We ran r²SCAN on Ba2Ge2OS4Se2Zn (P-421m) and found that its volume of the conventional unit cell (Z = 2) is 623.8 Å³.